| Compound | Symmetry | Case | measured | Method | Result |
|---|---|---|---|---|---|
| orthorhombic BaZnOSe | No. 63 | - | - | r²SCAN | hole Fröhlich parameter α_h 2.66; hole polaron binding energy 85 meV; polaron effective mass m_p* (holes) 1.5 m_0; mean energy of the longitudinal polar phonons 31 meV |
| tetragonal Ni2PdGa2 | No. 127 | - | - | r²SCAN | mean Bader charge on nickel atoms -0.22 e; mean Bader charge on palladium atoms -0.30 e; mean Bader charge on gallium atoms 0.37 e |
| monoclinic mercury(II) sulfide | No. 5 | - | HgS (trigonal, red, P3121): density 8.1 g/cm³ (293 K) | PBEsol | lattice parameter a 7.175 angstrom; unit-cell parameter b 4.143 angstrom; cell parameter along the c axis 9.415 angstrom; calculated density 8.281 g/cm3; mean NN distance 2.397 angstrom; mean bond length at the S site for 4-fold coordination 2.718 angstrom |
| rhombohedral Co4GaGe3 | No. 146 | (01-12) surface plane, top layer Ge, then CoGe | - | r²SCAN | work function φ 4.77 eV |
| orthorhombic Fe5Co | No. 65 | (130) surface plane | - | r²SCAN | specific surface energy 2.64 J/m2 |
| cubic BaCaMgGa | No. 216 | - | - | r²SCAN | unscreened free-carrier plasma energy ħω_p 3.82 eV; lowest plasmon energy ħω_pl 9.82 eV; plasmonic FOM (−Re ε/Im ε) at 633 nm 0.32; solar absorptance α_s (opaque) 39 %; visible transmittance T_vis at a film thickness of 10 nm 27 %; mean imaginary dielectric constant ε₂ due to interband transitions at wavelengths of 800 to 2500 nm 27 |
| orthorhombic PNO2F6 | No. 65 | under 0.5 GPa | - | HSE06+D3 | lowest optical-branch frequency at the BZ center (negative for an imaginary mode) 39.56 cm^-1 |
| rhombohedral V3MoO6 | No. 146 | - | - | r²SCAN+U | maximum local magnetic moment 1.61 μ_B; saturation magnetization 0.00 T; energy by which FM order is favored over the best competing order -64 meV per magnetic atom |